DFT results

Q: What does r2SCAN give for the (110) facet of Ag₂CuAsS₄ (I4̄, tetragonal) (top layer S, then AgAs, from the bulk band edges)?
A: The surface ionization energy is 6.03 eV.

Q: What does r2SCAN give for TmWO₄Cl (P1̄, triclinic) (T/K = 300)?
A: The frequency below which heat is carried (50%) is 41 cm-1 and the frequency below which heat is carried (90%) is 191 cm-1.

Task: estimate the r2SCAN+D4 result for Cd₂SeI₂ (I4̄m2, tetragonal).
Answer: net magnetic moment 0.00 μB per atom

Q: What does OFR2 give for Cr₃W₆Mo₂ (C2/m, monoclinic)?
A: The density of states within about 0.4 eV of the Fermi level is 0.689 states/eV per atom.

Task: estimate the HSE06 result for Cu₃ReBr₂F₆ (C2/m, monoclinic).
Answer: calculated least direct gap 0.29 eV

Task: estimate the r2SCAN result for YTa₃N₆ (P2₁/m, monoclinic).
Answer: energy above hull 58 meV/atom, cohesive energy 7.05 eV/atom, density 10.47 g/cm³ and formation energy with spin-orbit coupling -1.374 eV/atom

Q: What does r2SCAN give for the (100) facet of TiB₂O₅ (Amm2, orthorhombic) (remark: may be polar)?
A: The surface energy is 1.38 J/m².

Q: What does WC give for Ni₁₂AlSi₃ (P4/mmm, tetragonal)?
A: The density of states within about 0.4 eV of the Fermi level is 0.802 states/eV per atom.

Task: estimate the PET-MAD-S 1.6 (machine-learned potential) result for Cu₂InAlS₂TeSe (P1, triclinic) (2/2 superlattice).
Answer: formation energy -0.65 eV per atom

Task: estimate the HSE06 result for Sc₃InN₂ (P6₃/mmc, hexagonal).
Answer: bulk modulus 133 GPa

Q: What does HSE06 give for CoO (R3̄m, rhombohedral)?
A: The calculated least direct gap is 4.24 eV.

Task: estimate the r2SCAN result for SmRhIn (P6̄2m, hexagonal).
Answer: formation energy -0.82 eV per atom

Task: estimate the r2SCAN result for Sc5Si3 (P63/mcm) (at 300 K) (remark: metallic, and in good metals electrons carry most of the heat; the lattice part leaves out scattering by electrons, so may be too high).
Answer: electronic thermal conductivity by Wiedemann Franz at 300 K 7.9 W/(m K), lattice thermal conductivity (a) 7.3 W/(m K), lattice thermal conductivity (b) 7.3 W/(m K) and lattice thermal conductivity (c) 5.3 W/(m K)

Task: estimate the r2SCAN result for ZnAl₅As₆ (P31m, trigonal).
Answer: width of the hyperbolic range of photon energy 0.00 eV, chroma C* 10, lightness L* 52, redness a* 0.00, yellowness b* -10 and least plasma energy over polarisations 1.90 eV

Task: estimate the r2SCAN result for CaZr(PO₄)₂ (Pnma, orthorhombic).
Answer: mean Bader charge (Ca) 1.67 e, mean Bader charge (Zr) 2.81 e, mean Bader charge (P) 3.89 e and mean Bader charge (O) -1.53 e

Q: What does HSE06 give for Pb₂O(OH)I (C2/m, monoclinic)?
A: The calculated band gap is 2.87 eV.

Q: What does r2SCAN+rVV10 give for cubic NaCl (100)/tetragonal CdZnTe₂ (001) [zincblende (100)]?
A: The work of separation is 0.219 J/m², the shortest distance across is 2.58 Å and the interface dipole is -1.06 eV.

Q: What does r2SCAN shifted to the HSE06 gap give for Bi₆IrO₁₂ (R3̄, rhombohedral)?
A: The calculated onset above band gap is 0.09 eV, the onset of direct absorption at 10 per μm is 1.60 eV, the direct absorption at 589 nm is 13 per μm and the efficiency of an ideal solar cell 0.5 μm thick by direct absorption is 28.9 %.

Q: What does r2SCAN give for KMo₆S₈ (R3̄, rhombohedral)?
A: The volume is 19.7 Å³ per atom.

Q: What does HSE06 give for C11H9F2NO2 (P-1)?
A: The calculated band gap is 3.47 eV.

Task: estimate the MS2 result for K2CuNbS4 (Fddd).
Answer: calculated band gap 2.24 eV

Task: estimate the r2SCAN result for a-(In₂O₃)₀.₆₈₁(GeO₂)₀.₂₁₈(ZnO)₀.₁₀₁ (remark: a learned potential made the glass).
Answer: static dielectric constant 14.6

Task: estimate the r2SCAN result for LaNiIr (P6̄m2, hexagonal).
Answer: permittivity at 633 nm (ε1) -0.82 and permittivity at 633 nm (ε2) 30

Task: estimate the r2SCAN+U result for Ni2Fe3Nb(PO4)6 (R3).
Answer: bulk modulus 140 GPa